compound  symmetry  theory  mass density [g cm⁻³]  energy relative to competing phases [meV atom⁻¹]  crystal binding energy relative to isolated atoms [eV atom⁻¹]
Na6Mn5Te8  Cm  r2SCAN  4.17  30  3.00